With r2SCAN, we obtain for BaCaF2 [R-3m, No. 166] (at 300 K) (remark: metallic, and in good metals electrons carry most of the heat; the lattice part leaves out scattering by electrons, so may be too high) a phonon thermal conductivity along the a axis of 5.1 W m-1 K-1, a lattice contribution to the b-axis thermal conductivity of 5.1 W m-1 K-1 and a κL along c of 5.3 W m-1 K-1.
Calculations on Mg14ZnNiO16 [P4/mmm, No. 123] (at 300 K) with r2SCAN+U yield a phonon thermal conductivity along the a axis of 27 W m-1 K-1, a lattice contribution to the b-axis thermal conductivity of 27 W m-1 K-1 and a κL along c of 28 W m-1 K-1.
Calculations on Al2SeS2 [C2/m, No. 12] (at 600 K) with r2SCAN+rVV10 yield a lattice contribution to the b-axis thermal conductivity of 3.9 W m-1 K-1.
With r2SCAN, we obtain for BiIn2IrO8 [Cmmm, No. 65] (at 300 K) a κ_lat of 16 W m-1 K-1, a phonon thermal conductivity of the isotopically pure crystal of 16 W m-1 K-1, a lattice thermal conductivity of a polycrystal with 100 nm grains of 9.1 W m-1 K-1, a lattice thermal diffusivity of 6.2 mm²/s, an isochoric volumetric heat capacity of 2.52 MJ/(m³ K) and a heat-capacity-weighted anharmonic linewidth-to-frequency ratio in percent of 1.3.
Calculations on Rb2Sn(IO3)6 [R-3, No. 148] (at 300 K) with r2SCAN yield a κ_lat of 1.3 W m-1 K-1, a phonon thermal conductivity of the isotopically pure crystal of 1.3 W m-1 K-1, a lattice thermal conductivity of a polycrystal with 100 nm grains of 1.1 W m-1 K-1, a lattice thermal diffusivity of 0.64 mm²/s, an isochoric volumetric heat capacity of 1.98 MJ/(m³ K) and a heat-capacity-weighted anharmonic linewidth-to-frequency ratio in percent of 2.9.
Calculations on Na2CaP4O12 [P4/nbm] (at 300 K) with r2SCAN yield a κL along c of 2.8 W m-1 K-1.
With r2SCAN, we obtain for ScHfTaO6 [P42nm, No. 102] (at 300 K) a phonon thermal conductivity along the a axis of 10 W m-1 K-1, a lattice contribution to the b-axis thermal conductivity of 10 W m-1 K-1 and a κL along c of 10 W m-1 K-1.
With r2SCAN, we obtain for TlV3O8 [P21/m, No. 11] (at 300 K) a κ_lat of 1.2 W m-1 K-1, a phonon thermal conductivity of the isotopically pure crystal of 1.2 W m-1 K-1, a lattice thermal conductivity of a polycrystal with 100 nm grains of 1.1 W m-1 K-1, a lattice thermal diffusivity of 0.53 mm²/s, an isochoric volumetric heat capacity of 2.23 MJ/(m³ K) and a heat-capacity-weighted anharmonic linewidth-to-frequency ratio in percent of 3.8.
Calculations on Cu2BS3 [Cc, No. 9] (at 600 K) with r2SCAN (remark: metallic, and in good metals electrons carry most of the heat; the lattice part leaves out scattering by electrons, so may be too high) yield a κ_lat of 4.3 W m-1 K-1, a phonon thermal conductivity of the isotopically pure crystal of 4.4 W m-1 K-1, a lattice thermal conductivity of a polycrystal with 100 nm grains of 2.6 W m-1 K-1, a lattice thermal diffusivity of 1.7 mm²/s, an isochoric volumetric heat capacity of 2.59 MJ/(m³ K) and a heat-capacity-weighted anharmonic linewidth-to-frequency ratio in percent of 4.0.
Calculations on ZnIn2SeS3 [P1] (at 600 K) with r2SCAN+rVV10 yield a phonon thermal conductivity along the a axis of 2.8 W m-1 K-1, a lattice contribution to the b-axis thermal conductivity of 2.8 W m-1 K-1 and a κL along c of 3.3 W m-1 K-1.
Calculations on Ac2SiI2 [R-3m, No. 166] (at 600 K) with r2SCAN+rVV10 yield a κ_lat of 1.3 W m-1 K-1, a phonon thermal conductivity of the isotopically pure crystal of 1.3 W m-1 K-1, a lattice thermal conductivity of a polycrystal with 100 nm grains of 1.0 W m-1 K-1, a lattice thermal diffusivity of 1.3 mm²/s, an isochoric volumetric heat capacity of 1.00 MJ/(m³ K) and a heat-capacity-weighted anharmonic linewidth-to-frequency ratio in percent of 4.9.
With r2SCAN+U, we obtain for Ni3Se4O10Cl2 [C2/m, No. 12] (at 300 K) a lattice contribution to the b-axis thermal conductivity of 1.5 W m-1 K-1 and a κL along c of 1.3 W m-1 K-1.
With r2SCAN+U, we obtain for ScWO4 [Cmmm, No. 65] (at 300 K) a phonon thermal conductivity along the a axis of 16 W m-1 K-1, a lattice contribution to the b-axis thermal conductivity of 14 W m-1 K-1 and a κL along c of 32 W m-1 K-1.
With r2SCAN, we obtain for hafnium titanate [P21212, No. 18] (at 600 K) a κ_lat of 2.8 W m-1 K-1, a phonon thermal conductivity of the isotopically pure crystal of 2.8 W m-1 K-1, a lattice thermal conductivity of a polycrystal with 100 nm grains of 2.4 W m-1 K-1, a lattice thermal diffusivity of 0.82 mm²/s, an isochoric volumetric heat capacity of 3.41 MJ/(m³ K) and a heat-capacity-weighted anharmonic linewidth-to-frequency ratio in percent of 7.6.
With r2SCAN+rVV10, we obtain for K4Cu2SbAs [Amm2] (at 300 K) a phonon thermal conductivity along the a axis of 1.2 W m-1 K-1, a lattice contribution to the b-axis thermal conductivity of 1.1 W m-1 K-1 and a κL along c of 1.0 W m-1 K-1.
Calculations on LiGdO2 [Pnma, No. 62] (at 300 K) with r2SCAN yield a κ_lat of 4.7 W m-1 K-1, a phonon thermal conductivity of the isotopically pure crystal of 4.7 W m-1 K-1, a lattice thermal conductivity of a polycrystal with 100 nm grains of 3.1 W m-1 K-1, a lattice thermal diffusivity of 1.8 mm²/s, an isochoric volumetric heat capacity of 2.57 MJ/(m³ K) and a heat-capacity-weighted anharmonic linewidth-to-frequency ratio in percent of 5.2.
With r2SCAN+U, we obtain for BiMn3(BO3)4 [C2] (at 300 K) a κ_lat of 4.2 W m-1 K-1, a phonon thermal conductivity of the isotopically pure crystal of 4.2 W m-1 K-1, a lattice thermal conductivity of a polycrystal with 100 nm grains of 3.3 W m-1 K-1, a lattice thermal diffusivity of 1.6 mm²/s, an isochoric volumetric heat capacity of 2.58 MJ/(m³ K) and a heat-capacity-weighted anharmonic linewidth-to-frequency ratio in percent of 1.8.
With r2SCAN+rVV10, we obtain for GaGeSb [P-3m1, No. 164] (at 600 K) (remark: metallic, and in good metals electrons carry most of the heat; the lattice part leaves out scattering by electrons, so may be too high) a κ_lat of 11 W m-1 K-1, a phonon thermal conductivity of the isotopically pure crystal of 11 W m-1 K-1, a lattice thermal conductivity of a polycrystal with 100 nm grains of 5.5 W m-1 K-1, a lattice thermal diffusivity of 7.0 mm²/s, an isochoric volumetric heat capacity of 1.53 MJ/(m³ K) and a heat-capacity-weighted anharmonic linewidth-to-frequency ratio in percent of 1.5.
With r2SCAN+U, we obtain for MnAs2O6 [P-31m, No. 162] (at 600 K) a κ_lat of 6.8 W m-1 K-1, a phonon thermal conductivity of the isotopically pure crystal of 6.8 W m-1 K-1, a lattice thermal conductivity of a polycrystal with 100 nm grains of 5.6 W m-1 K-1, a lattice thermal diffusivity of 1.9 mm²/s, an isochoric volumetric heat capacity of 3.55 MJ/(m³ K) and a heat-capacity-weighted anharmonic linewidth-to-frequency ratio in percent of 2.3.
With r2SCAN, we obtain for Ba2MgReN4 [P21/m, No. 11] (at 300 K) (remark: metallic, and in good metals electrons carry most of the heat; the lattice part leaves out scattering by electrons, so may be too high) a κ_lat of 4.7 W m-1 K-1, a phonon thermal conductivity of the isotopically pure crystal of 4.7 W m-1 K-1, a lattice thermal conductivity of a polycrystal with 100 nm grains of 2.8 W m-1 K-1, a lattice thermal diffusivity of 2.4 mm²/s, an isochoric volumetric heat capacity of 1.97 MJ/(m³ K) and a heat-capacity-weighted anharmonic linewidth-to-frequency ratio in percent of 1.8.
With r2SCAN, we obtain for Ba2CuZn2P3 [P63/mmc] (at 300 K) a κ_lat of 4.0 W m-1 K-1, a phonon thermal conductivity of the isotopically pure crystal of 4.0 W m-1 K-1, a lattice thermal conductivity of a polycrystal with 100 nm grains of 2.7 W m-1 K-1, a lattice thermal diffusivity of 2.3 mm²/s, an isochoric volumetric heat capacity of 1.73 MJ/(m³ K) and a heat-capacity-weighted anharmonic linewidth-to-frequency ratio in percent of 2.4.
Calculations on europic chloride [P21/m, No. 11] (at 300 K) with r2SCAN+rVV10 yield a κ_lat of 1.7 W m-1 K-1, a phonon thermal conductivity of the isotopically pure crystal of 1.7 W m-1 K-1, a lattice thermal conductivity of a polycrystal with 100 nm grains of 1.4 W m-1 K-1, a lattice thermal diffusivity of 1.1 mm²/s, an isochoric volumetric heat capacity of 1.61 MJ/(m³ K) and a heat-capacity-weighted anharmonic linewidth-to-frequency ratio in percent of 3.5.
Calculations on HfRuTe [F-43m, No. 216] (at 600 K) with r2SCAN yield a κ_lat of 8.4 W m-1 K-1, a phonon thermal conductivity of the isotopically pure crystal of 8.6 W m-1 K-1, a lattice thermal conductivity of a polycrystal with 100 nm grains of 6.1 W m-1 K-1, a lattice thermal diffusivity of 4.2 mm²/s, an isochoric volumetric heat capacity of 2.00 MJ/(m³ K) and a heat-capacity-weighted anharmonic linewidth-to-frequency ratio in percent of 1.0.
Calculations on CaBO2(OH) [P21/c, No. 14] (at 300 K) with r2SCAN yield a κ_lat of 5.4 W m-1 K-1, a phonon thermal conductivity of the isotopically pure crystal of 5.5 W m-1 K-1, a lattice thermal conductivity of a polycrystal with 100 nm grains of 4.2 W m-1 K-1, a lattice thermal diffusivity of 2.4 mm²/s, an isochoric volumetric heat capacity of 2.22 MJ/(m³ K) and a heat-capacity-weighted anharmonic linewidth-to-frequency ratio in percent of 2.0.